First-principles data

* CeMgSn (Pnma): DFT (r2SCAN) intraband plasma frequency 1.45 eV, Fermi-surface rms average of vF 2.38 ×10⁵ m/s, ρ0λ product 64.4 ×10⁻¹⁶ Ω m², ħω_p,min 1.06 eV, maximum plasma frequency 1.63 eV, ρ × λ (best axis) 54.0 ×10⁻¹⁶ Ω m²
* CrTiW (I4mm): DFT (r2SCAN) intraband plasma frequency 5.47 eV, Fermi-surface rms average of vF 4.15 ×10⁵ m/s, ρ0λ product 7.46 ×10⁻¹⁶ Ω m², ħω_p,min 3.70 eV, maximum plasma frequency 6.16 eV, ρ × λ (best axis) 5.88 ×10⁻¹⁶ Ω m²
* Ag11CaZn (C2/m): DFT (r2SCAN) intraband plasma frequency 6.10 eV, Fermi-surface rms average of vF 9.51 ×10⁵ m/s, ρ0λ product 13.3 ×10⁻¹⁶ Ω m², ħω_p,min 5.50 eV, maximum plasma frequency 6.49 eV, ρ × λ (best axis) 12.3 ×10⁻¹⁶ Ω m²
* Hf3In4Ti2 (C2/m): DFT (r2SCAN) intraband plasma frequency 1.85 eV, Fermi-surface rms average of vF 2.34 ×10⁵ m/s, ρ0λ product 36.8 ×10⁻¹⁶ Ω m², ħω_p,min 1.68 eV, maximum plasma frequency 2.07 eV, ρ × λ (best axis) 31.3 ×10⁻¹⁶ Ω m²
* AlLa6Te2 (P-62m): r2SCAN+rVV10 intraband plasma frequency 2.09 eV, Fermi-surface rms average of vF 2.72 ×10⁵ m/s, ρ0λ product 32.4 ×10⁻¹⁶ Ω m², ħω_p,min 1.63 eV, maximum plasma frequency 2.81 eV, ρ × λ (best axis) 18.9 ×10⁻¹⁶ Ω m²
* NO2ReSr (Pmma): DFT (r2SCAN) intraband plasma frequency 4.06 eV, Fermi-surface rms average of vF 5.70 ×10⁵ m/s, ρ0λ product 17.9 ×10⁻¹⁶ Ω m², ħω_p,min 1.85 eV, maximum plasma frequency 5.02 eV, ρ × λ (best axis) 10.7 ×10⁻¹⁶ Ω m²
* C2SZr3 (P6_3/mmc): DFT (r2SCAN) intraband plasma frequency 3.17 eV, Fermi-surface rms average of vF 5.66 ×10⁵ m/s, ρ0λ product 29.5 ×10⁻¹⁶ Ω m², ħω_p,min 2.62 eV, maximum plasma frequency 3.41 eV, ρ × λ (best axis) 24.9 ×10⁻¹⁶ Ω m²
* MgPt (P4/mmm): DFT (r2SCAN) intraband plasma frequency 7.40 eV, Fermi-surface rms average of vF 13.0 ×10⁵ m/s, ρ0λ product 11.9 ×10⁻¹⁶ Ω m², ħω_p,min 7.01 eV, maximum plasma frequency 8.14 eV, ρ × λ (best axis) 9.47 ×10⁻¹⁶ Ω m²
* LaIrIn4Ga (P4/mmm): DFT (r2SCAN) intraband plasma frequency 4.89 eV, Fermi-surface rms average of vF 8.09 ×10⁵ m/s, ρ0λ product 17.4 ×10⁻¹⁶ Ω m², ħω_p,min 4.26 eV, maximum plasma frequency 5.17 eV, ρ × λ (best axis) 15.5 ×10⁻¹⁶ Ω m²
* FeMn3P4 (Pm): DFT (r2SCAN) intraband plasma frequency 1.76 eV, Fermi-surface rms average of vF 1.98 ×10⁵ m/s, ρ0λ product 35.2 ×10⁻¹⁶ Ω m², ħω_p,min 1.24 eV, maximum plasma frequency 2.10 eV, ρ × λ (best axis) 27.9 ×10⁻¹⁶ Ω m²
* NiSiV (Pnma): DFT (r2SCAN) intraband plasma frequency 0.88 eV, Fermi-surface rms average of vF 1.51 ×10⁵ m/s, ρ0λ product 107 ×10⁻¹⁶ Ω m², ħω_p,min 0.73 eV, maximum plasma frequency 1.09 eV, ρ × λ (best axis) 73.3 ×10⁻¹⁶ Ω m²
* AsCu3S2Se2 (C2): DFT (r2SCAN) intraband plasma frequency 1.22 eV, Fermi-surface rms average of vF 2.80 ×10⁵ m/s, ρ0λ product 97.0 ×10⁻¹⁶ Ω m², ħω_p,min 1.12 eV, maximum plasma frequency 1.27 eV, ρ × λ (best axis) 89.0 ×10⁻¹⁶ Ω m²
* LaAg2In3 (Immm): DFT (r2SCAN) intraband plasma frequency 3.19 eV, Fermi-surface rms average of vF 4.69 ×10⁵ m/s, ρ0λ product 25.3 ×10⁻¹⁶ Ω m², ħω_p,min 2.76 eV, maximum plasma frequency 3.86 eV, ρ × λ (best axis) 18.3 ×10⁻¹⁶ Ω m²
* MoNbPdTi (P4mm): DFT (r2SCAN) intraband plasma frequency 4.44 eV, Fermi-surface rms average of vF 4.02 ×10⁵ m/s, ρ0λ product 10.7 ×10⁻¹⁶ Ω m², ħω_p,min 4.25 eV, maximum plasma frequency 4.53 eV, ρ × λ (best axis) 10.4 ×10⁻¹⁶ Ω m²
* Ge3Pt2 (R-3c): DFT (r2SCAN) intraband plasma frequency 3.17 eV, Fermi-surface rms average of vF 5.28 ×10⁵ m/s, ρ0λ product 28.4 ×10⁻¹⁶ Ω m², ħω_p,min 2.84 eV, maximum plasma frequency 3.32 eV, ρ × λ (best axis) 26.7 ×10⁻¹⁶ Ω m²
* AgCaGa2 (Cmcm): DFT (r2SCAN) intraband plasma frequency 4.67 eV, Fermi-surface rms average of vF 7.62 ×10⁵ m/s, ρ0λ product 18.1 ×10⁻¹⁶ Ω m², ħω_p,min 4.46 eV, maximum plasma frequency 4.87 eV, ρ × λ (best axis) 16.8 ×10⁻¹⁶ Ω m²
* Ag6As2Ba (P4/mmm): DFT (r2SCAN) intraband plasma frequency 4.36 eV, Fermi-surface rms average of vF 7.92 ×10⁵ m/s, ρ0λ product 22.0 ×10⁻¹⁶ Ω m², ħω_p,min 3.90 eV, maximum plasma frequency 5.17 eV, ρ × λ (best axis) 16.9 ×10⁻¹⁶ Ω m²
* AgO3Pt (R-3): DFT (r2SCAN) intraband plasma frequency 1.75 eV, Fermi-surface rms average of vF 1.79 ×10⁵ m/s, ρ0λ product 30.3 ×10⁻¹⁶ Ω m², ħω_p,min 1.34 eV, maximum plasma frequency 1.92 eV, ρ × λ (best axis) 25.8 ×10⁻¹⁶ Ω m²
* Ca2CuNi3Sb4 (P-4m2): DFT (r2SCAN) intraband plasma frequency 4.00 eV, Fermi-surface rms average of vF 5.39 ×10⁵ m/s, ρ0λ product 17.8 ×10⁻¹⁶ Ω m², ħω_p,min 3.46 eV, maximum plasma frequency 4.24 eV, ρ × λ (best axis) 15.8 ×10⁻¹⁶ Ω m²
* Au5Cu6Ge (Immm): DFT (r2SCAN) intraband plasma frequency 6.17 eV, Fermi-surface rms average of vF 8.78 ×10⁵ m/s, ρ0λ product 12.0 ×10⁻¹⁶ Ω m², ħω_p,min 5.39 eV, maximum plasma frequency 6.65 eV, ρ × λ (best axis) 10.2 ×10⁻¹⁶ Ω m²
* Ir3Mg2Y3Zn (Amm2): DFT (r2SCAN) intraband plasma frequency 3.28 eV, Fermi-surface rms average of vF 4.32 ×10⁵ m/s, ρ0λ product 21.7 ×10⁻¹⁶ Ω m², ħω_p,min 3.12 eV, maximum plasma frequency 3.37 eV, ρ × λ (best axis) 20.2 ×10⁻¹⁶ Ω m²
* Nb2PtSi2 (C2/m): DFT (r2SCAN) intraband plasma frequency 1.99 eV, Fermi-surface rms average of vF 3.63 ×10⁵ m/s, ρ0λ product 47.3 ×10⁻¹⁶ Ω m², ħω_p,min 1.71 eV, maximum plasma frequency 2.22 eV, ρ × λ (best axis) 39.5 ×10⁻¹⁶ Ω m²
* Al5HfIr (P4/mmm): DFT (r2SCAN) intraband plasma frequency 5.43 eV, Fermi-surface rms average of vF 7.89 ×10⁵ m/s, ρ0λ product 13.6 ×10⁻¹⁶ Ω m², ħω_p,min 4.19 eV, maximum plasma frequency 5.95 eV, ρ × λ (best axis) 11.4 ×10⁻¹⁶ Ω m²
* Ni2PdPt (P4/mmm): DFT (r2SCAN) intraband plasma frequency 6.64 eV, Fermi-surface rms average of vF 4.21 ×10⁵ m/s, ρ0λ product 5.95 ×10⁻¹⁶ Ω m², ħω_p,min 6.53 eV, maximum plasma frequency 6.69 eV, ρ × λ (best axis) 5.88 ×10⁻¹⁶ Ω m²
* AgLa4MgZn2 (R-3m): DFT (r2SCAN) intraband plasma frequency 2.94 eV, Fermi-surface rms average of vF 2.95 ×10⁵ m/s, ρ0λ product 19.5 ×10⁻¹⁶ Ω m², ħω_p,min 2.89 eV, maximum plasma frequency 2.96 eV, ρ × λ (best axis) 18.9 ×10⁻¹⁶ Ω m²
* Ni4P2Ti (P4_2/mnm): DFT (r2SCAN) intraband plasma frequency 3.03 eV, Fermi-surface rms average of vF 2.41 ×10⁵ m/s, ρ0λ product 14.1 ×10⁻¹⁶ Ω m², ħω_p,min 2.82 eV, maximum plasma frequency 3.41 eV, ρ × λ (best axis) 11.3 ×10⁻¹⁶ Ω m²
* Cm2Cu2I (P-6m2): r2SCAN+rVV10 intraband plasma frequency 2.43 eV, Fermi-surface rms average of vF 3.58 ×10⁵ m/s, ρ0λ product 32.1 ×10⁻¹⁶ Ω m², ħω_p,min 0.50 eV, maximum plasma frequency 2.96 eV, ρ × λ (best axis) 21.9 ×10⁻¹⁶ Ω m²
* La2Ni3Zn5 (P-4m2): DFT (r2SCAN) intraband plasma frequency 4.40 eV, Fermi-surface rms average of vF 5.25 ×10⁵ m/s, ρ0λ product 15.0 ×10⁻¹⁶ Ω m², ħω_p,min 1.98 eV, maximum plasma frequency 5.20 eV, ρ × λ (best axis) 11.1 ×10⁻¹⁶ Ω m²
* Y12MgCo6 (Im-3): DFT (r2SCAN) intraband plasma frequency 1.59 eV, Fermi-surface rms average of vF 1.50 ×10⁵ m/s, ρ0λ product 32.4 ×10⁻¹⁶ Ω m², transport spin polarization Pt 17 %
* FeNi7Pd2 (P2/m): DFT (r2SCAN) intraband plasma frequency 5.16 eV, Fermi-surface rms average of vF 3.56 ×10⁵ m/s, ρ0λ product 9.41 ×10⁻¹⁶ Ω m², ħω_p,min 4.38 eV, maximum plasma frequency 6.13 eV, ρ × λ (best axis) 5.92 ×10⁻¹⁶ Ω m²
* Mg3RhCu2 (P4/mmm): DFT (r2SCAN) intraband plasma frequency 6.46 eV, Fermi-surface rms average of vF 8.82 ×10⁵ m/s, ρ0λ product 10.8 ×10⁻¹⁶ Ω m², ħω_p,min 6.21 eV, maximum plasma frequency 6.93 eV, ρ × λ (best axis) 9.88 ×10⁻¹⁶ Ω m²
* La4BiPS2 (P2/m): r2SCAN+rVV10 intraband plasma frequency 3.20 eV, Fermi-surface rms average of vF 5.19 ×10⁵ m/s, ρ0λ product 26.1 ×10⁻¹⁶ Ω m², ħω_p,min 2.95 eV, maximum plasma frequency 3.48 eV, ρ × λ (best axis) 22.5 ×10⁻¹⁶ Ω m²